r2SCAN+rVV10, harmonic, at constant volume gives Hf3ZnO (Cmcm, #63) an isochoric heat capacity at 298 K from r2SCAN harmonic lattice dynamics of 114.0 J/(mol K).
r2SCAN predicts that Ca3Si5 (Fdd2, #43) has a formation energy relative to the convex hull of 58 meV atom⁻¹, an E_coh per atom of 4.12 eV/atom, a density of states at the Fermi level of 0.18 per eV per atom, a Sommerfeld constant without mass enhancement of 3.44 mJ/(mol K²) and a ρ_calc of 2.41 g/cm^3.
r2SCAN predicts that TiFeCo2 (P4/mmm, #123) has a formation energy relative to the convex hull of 57 meV atom⁻¹, an E_coh per atom of 4.96 eV/atom, a density of states at the Fermi level of 0.58 per eV per atom, a Sommerfeld constant without mass enhancement of 5.44 mJ/(mol K²) and a ρ_calc of 7.47 g/cm^3.
r2SCAN predicts that La2AgGa2 (C2/m) has a formation energy relative to the convex hull of 30 meV atom⁻¹, an E_coh per atom of 3.87 eV/atom, a density of states at the Fermi level of 0.69 per eV per atom, a Sommerfeld constant without mass enhancement of 8.10 mJ/(mol K²) and a ρ_calc of 6.82 g/cm^3.